Simulation summary

Within r2SCAN, YPd2AgGa2 [P-3m1] is found to have an Y 4d contribution to N(E_F) in states per eV per Y atom of 0.64, a Pd 4d contribution to N(E_F) in states per eV per Pd atom of 0.23, an Ag 4d contribution to N(E_F) in states per eV per Ag atom of 0.076, a Ga 4s contribution to N(E_F) in states per eV per Ga atom of 0.068 and a Ga 4p contribution to N(E_F) in states per eV per Ga atom of 0.49.
MoCoGe [Pnma] was studied in MACE-MPA-0 (machine-learned potential), where its volume per atom equals 13.3 Å³/atom.
the IrPt3Pb4(0 0 1) surface [P21/m] (slab: large) was studied in RPBE, where its E_ad of H using RPBE equals -0.33 eV, its E_ad of S using RPBE equals -0.41 eV and its RPBE adsorption energy of H relative to that of S equals 0.09 eV.
Within r2SCAN, Na3Ca(CO3)(PO4) [P21/m] is found to have a m*_h,a of 2.5 m0.
Cu3RhF9 [Cc] was studied in r2SCAN, where its formation energy equals -1.71 eV atom⁻¹.
Within r2SCAN+rVV10 with HSE06 band edges, a Se substitutional on As in BaSr2As2 [P-3m1] (growth conditions giving the lowest defect formation energy) is found to have an E_form (E_F at midgap) of 0.21 eV.
NbTe3 [P21/m] was studied in r2SCAN+rVV10, where its ε_2^inter(3 eV) equals 19 and its ε_2^inter(5 eV) equals 8.7.
Within HSE06, an As substitutional on O in reidite (zirconium(IV) silicate) [I41/a] (sublattice concentration 1/16) is found to have a calculated largest energy gap near the Fermi level of 1.607 eV, a calculated energy separation between the highest filled and lowest empty states of 1.607 eV, a total magnetic moment per cell of 1 μ_B and a max. atomic spin moment m_s of 0.337 μ_B. When undoped ZrSiO4 (body-centred tetragonal, I41/amd) is measured, the band gap is 6.5 eV (approximate).
A W vacancy in WMoSe4 [P-6m2] was studied in r2SCAN+rVV10 with HSE06 band edges (remark: further charges may be stable), where its E(+1/0) - E_VBM equals 0.05 eV, its E_CBM - E(+1/0) equals 1.37 eV, its E(0/−1) - E_VBM equals 0.59 eV, its E_CBM - E(0/−1) equals 0.83 eV, its E(−1/−2) - E_VBM equals 1.03 eV and its E_CBM - E(−1/−2) equals 0.39 eV.
body-centered tetragonal indium metal was studied in r2SCAN, where its unit-cell parameter a equals 3.214 Å, its length of lattice vector c equals 5.082 Å, its ρ_calc equals 7.263 g/cm3, its ⟨d_NN⟩ equals 3.214 Å and its mean bond length at the In site for 12-fold coordination equals 3.344 Å. In the lab, it shows a = 3.252, c = 4.946 Å (tetragonal, 299 K) and a density of 7.29 g/cm³ (face-centred tetragonal, 293 K, X-ray diffraction).
Y4Rh4PbSi3 [I4mm] was studied in HSE06, where its formation energy equals -1.05 eV atom⁻¹.
Y5ScZn4 [Pmmm] was studied in r2SCAN, where its Bader volume averaged over Y sites equals 19.4 Å^3, its Bader volume averaged over Sc sites equals 29.7 Å^3 and its Bader volume averaged over Zn sites equals 28.2 Å^3.
HfAuGa [P-6m2] was studied in r2SCAN, where its mean ε2 over 800–2500 nm (interband only, no Drude term) equals 16.
VHf2TaC4 [R-3m] was studied in PBEsol, where its DOS near E_F (about ±0.2 eV) equals 0.325 states/eV per atom, its isotropic shear modulus μ (Hill approximation) equals 208.4 GPa, its isotropic Young's modulus in the Voigt–Reuss–Hill (VRH) scheme equals 503.3 GPa, its elastic constant C11 equals 555.3 GPa, its elastic constant C12 equals 138.0 GPa and its elastic constant C13 equals 166.5 GPa.
CsGaAl2As2Te2 [R3m] was studied in HSE06+D3, where its calculated VBM–CBM gap equals 0.00 eV.
A Bi substitutional on Ge in Hf2GeSb [P63/mmc] (sublattice concentration 1/8) was studied in HSE06, where its DOS near E_F (about ±0.4 eV) equals 0.381 states/eV per atom.